{"formula": "MnB4", "sg": "#58", "xc": "HSE06", "lowest optical-branch frequency at the BZ center (negative for an imaginary mode) [cm^-1]": 309.0}
{"formula": "InN", "case": "In on the N site (In_N), in equilibrium with the phases into which the crystal would decompose", "xc": "r2SCAN with HSE06 band edges", "remark": "further charges may be stable", "defect formation energy ΔHD,q (q = +1, EF = EV) [eV]": 2.33, "defect formation energy ΔHD,q (q = 0, EF = EV) [eV]": 3.00}
{"formula": "beta-NiUO4", "xc": "r2SCAN+U", "stiffness matrix element C44 [GPa]": 58.8, "stiffness matrix element C55 [GPa]": 22.9, "stiffness matrix element C66 [GPa]": 59.0}
{"formula": "BaGe4O9", "sg": "#150", "case": "As incorporated on the Ge sublattice (As_Ge), site 6g at 0.15 0.66 0.59, in the growth that favours it most", "xc": "r2SCAN with HSE06 band edges", "remark": "The perfect crystal gains by a distortion that a defect or a carrier set off in another calculation, so it is probably unstable at 0 K, and these numbers are for the undistorted form", "defect formation energy ΔHD,q (q = +1, EF = EV) [eV]": -2.73, "defect formation energy ΔHD,q (q = -1, EF = EV) [eV]": 4.67}
{"formula": "V3Ru3Ga2", "sg": "#160", "xc": "r2SCAN", "DOS within ~0.2 eV of EF [states/eV per atom]": 0.555}
{"formula": "Sc3MnAl3Ge2", "sg": "#189", "xc": "r2SCAN", "cell volume per atom [Å³/atom]": 17}
{"formula": "Mg2Ni3Si5", "sg": "#36", "xc": "r2SCAN", "reflectance trough wavelength [nm]": 560, "reflectance at the dip [%]": 51}
{"formula": "SbP4O12", "sg": "#2", "xc": "r2SCAN shifted to the HSE06 gap", "n(589 nm) at 38° from c": 1.66, "589 nm refractive index along an indicatrix axis inclined at 59° to a": 1.68, "refractive index at 589 nm in a direction 43° from the b axis": 1.72}
{"formula": "IrBi2", "sg": "C2/m", "xc": "r2SCAN+rVV10", "theoretical band gap with SOC [eV]": 0.00, "expt.": "IrBi2 (monoclinic, P21/c): band gap 0 eV (a metal, no gap)"}
{"formula": "fcc Pd(110) on a hexagonal BeO(11-20) substrate, lattice match 3", "xc": "r2SCAN+rVV10", "minimum distance across the interface d_min [Å]": 2.19, "interfacial dipole energy [eV]": 0.647}
{"formula": "KYP2O7", "sg": "#63", "xc": "r2SCAN", "3p-projected electron count per K site in the occupied bands": 6.0, "occupied K 3p band centre relative to the VBM [eV]": -11.48, "4d-projected electron count per Y site in the occupied bands": 1.1, "occupied Y 4d band centre relative to the VBM [eV]": -3.29, "3p-projected electron count per P site in the occupied bands": 1.1, "occupied P 3p band centre relative to the VBM [eV]": -4.88}
{"formula": "ZnC4N6", "sg": "#62", "case": "hole carriers", "xc": "HSE06 with spin–orbit coupling", "remark": "The holes are so heavy that they may hop rather than move in bands, which the calculation assumes", "(PF/τ)_max (300 K) [×10¹⁰ W/(m K² s)]": 12, "(PF/τ)_max (600 K) [×10¹⁰ W/(m K² s)]": 12, "(PF/τ)_max (900 K) [×10¹⁰ W/(m K² s)]": 12}
{"formula": "Pu2O(AsO4)2", "sg": "C2221", "xc": "r2SCAN+U", "depth of the other spin channel's band edge below the valence band maximum [eV]": 1.16, "spin splitting between the conduction band edges [eV]": 1.18}
{"formula": "Cu2ZnGeS4", "sg": "#40", "case": "-1% biaxial strain in the (001) plane", "xc": "PBEsol", "cell volume per atom [Å³/atom]": 18}
{"formula": "Pb3HgS4", "sg": "P-43m", "xc": "optB88-vdW", "cell volume per atom [Å³/atom]": 34}
{"formula": "TlFeSe2", "sg": "C2/m", "xc": "r2SCAN+rVV10", "stiffness matrix element C44 [GPa]": 10.7, "stiffness matrix element C55 [GPa]": 8.9, "stiffness matrix element C66 [GPa]": 6.8, "stiffness matrix element C15 [GPa]": 1.0, "stiffness matrix element C25 [GPa]": 0.4, "stiffness matrix element C35 [GPa]": -2.6}
{"formula": "Rh2PdSi2", "sg": "#127", "xc": "r2SCAN", "EFG Vzz (Si) [×10²¹ V/m²]": -2.65, "electric field gradient asymmetry η at the silicon nucleus": 0.88}
{"formula": "TaNb6W", "sg": "Amm2", "xc": "r2SCAN", "D(EF) with spin-orbit interaction [per eV per atom]": 1.17, "atomisation energy per atom including spin-orbit effects [eV/atom]": 6.66}
{"formula": "VTe2", "sg": "#187", "case": "on the lattice of MoTe2", "xc": "TPSS", "net magnetic moment μ [μB per atom]": 0.3}
{"formula": "wurtzite AlN", "sg": "P63mc", "case": "Ge on Al's site next to interstitial N", "xc": "HSE06", "remark": "shallow levels aren't counted", "highest stable q [e]": 2}
{"formula": "CaS2O6", "sg": "R3", "xc": "LDA", "cell volume per atom [Å³/atom]": 15}
{"formula": "Hf3SiO8", "sg": "P-43m", "xc": "r2SCAN0", "theoretical energy band gap [eV]": 7.2}
{"formula": "Al4SnSe7", "sg": "Pmn21", "xc": "r2SCAN+rVV10", "EFG Vzz (Sn) [×10²¹ V/m²]": -13.4, "electric field gradient asymmetry η at the tin nucleus": 0.63}
{"formula": "BeHg4Se5", "sg": "#82", "case": "+1% biaxial strain in the (001) plane", "xc": "HSE06", "theoretical lowest direct bandgap [eV]": 0.559, "E_strain [meV/atom]": 0.934, "average in-plane stress (tensile positive) [GPa]": 0.565}
{"formula": "δ′-NbN", "xc": "r2SCAN+rVV10", "DOS within ~0.4 eV of EF [states/eV per atom]": 0.187}
{"formula": "BaCuZn4", "sg": "#12", "xc": "r2SCAN", "DOS at EF [per eV per atom]": 0.44}
{"formula": "La2MgIrO6", "sg": "R-3", "xc": "r2SCAN", "average atomic basin volume of lanthanum from Bader analysis [Å³]": 17.6, "average atomic basin volume of magnesium from Bader analysis [Å³]": 4.3, "average atomic basin volume of iridium from Bader analysis [Å³]": 11.7, "average atomic basin volume of oxygen from Bader analysis [Å³]": 12.0}
{"formula": "orthorhombic CaSO4(010) on a C-type Lu2O3(100) substrate", "xc": "r2SCAN+rVV10", "work of separation per unit area [J/m2]": 1.15, "minimum distance across the interface d_min [Å]": 2.18, "interfacial dipole energy [eV]": -0.151}
{"formula": "FeCSi", "sg": "C2/m", "xc": "r2SCAN", "remark": "not the ground state", "DOS within ~0.2 eV of EF [states/eV per atom]": 0.282, "electron spin polarization in an energy window around EF [%]": 23.60, "largest single-site spin moment (m_max) [μB]": 0.756}
{"formula": "ScNiRuP2", "sg": "#119", "xc": "r2SCAN", "abs. cross section per particle volume (small sphere in water, 400–700 nm) [μm²/μm³]": 16, "abs. cross section per particle volume (small sphere in water, 700–1350 nm) [μm²/μm³]": 4.9}
{"formula": "ordered Cs0.75K0.25Au", "sg": "#47", "xc": "r2SCAN", "electron effective mass along c [m₀]": 0.24, "electron effective mass along b [m₀]": 0.27, "electron effective mass me* along the a direction [m₀]": 0.53}
{"formula": "La2YNi2", "sg": "#65", "xc": "r2SCAN", "5d-projected electron count per La site in the occupied bands": 2.4, "La 5d-band center vs. EF (occupied states) [eV]": -1.83, "4f-projected electron count per La site in the occupied bands": 0.2, "La 4f-band center vs. EF (occupied states) [eV]": -1.46, "4d-projected electron count per Y site in the occupied bands": 1.9, "Y 4d-band center vs. EF (occupied states) [eV]": -1.16}